Q: What does r2SCAN meta-GGA give for cubic LiLu in Pm-3m?
A: The electron-phonon coupling strength λ is 0.297 and the electron mean free path at room temperature is 6.759 nm.

Task: estimate the DFT (PBEsol) result for CrB-type NiB (-0.8% biaxial strain in the (100) plane).
Answer: electron-phonon coupling strength λ 0.204 and electron mean free path at room temperature 12.68 nm

Q: What does DFT (PBEsol) give for C54 TiSi2?
A: The electron-phonon coupling strength λ is 0.272 and the electron mean free path at room temperature is 12.36 nm.

Q: What does DFT (PBEsol) give for BaZn in Pm-3m (remark: doubtful)?
A: The electron-phonon coupling strength λ is 0.540.

Task: estimate the DFT (PBEsol) result for cubic LiPt7 in Fm-3m (remark: doubtful).
Answer: electron-phonon coupling strength λ 0.416

Q: What does r2SCAN meta-GGA give for L12 Ni3Ge in Pm-3m (at 8 GPa) (remark: doubtful)?
A: The electron-phonon coupling strength λ is 0.112 and the electron mean free path at room temperature is 10.70 nm.

Q: What does DFT (PBEsol) give for cubic Ag in Fm-3m (at 5 GPa)?
A: The electron-phonon coupling strength λ is 0.109 and the electron mean free path at room temperature is 58.64 nm.
In the lab, Ag (Fm-3m) at ambient pressure shows an electron–phonon coupling constant of 0.1 (point-contact (transport-like) lambda, free-electron model, point-contact spectroscopy).

Q: What does DFT (PBEsol) give for fluorite-type PtGa2 in Fm-3m (remark: doubtful)?
A: The electron-phonon coupling strength λ is 0.659.